First-principles data

compound & space group & system & functional & third-order force as a percentage of the second-order force for classical thermal displacements & percentage contribution of four-phonon processes to the scattering of heat-carrying phonons & 100 × κC/(κP + κC) \\
\hline
C15 NbCr₂ & Fd3̄m & 600 K & r2SCAN meta-GGA & 12 & 8 & 1 \\
orthorhombic Mg₈B₅N₁₀I & Imma & 600 K & r2SCAN meta-GGA & 23 & 17 & 20 \\
rhombohedral Ni₃C & - & 600 K & r2SCAN meta-GGA & 29 & 24 & 13 \\
cubic Sr₆UO₈ & Fm3̄m & 300 K & r2SCAN+U & 16 & 7 & 8 \\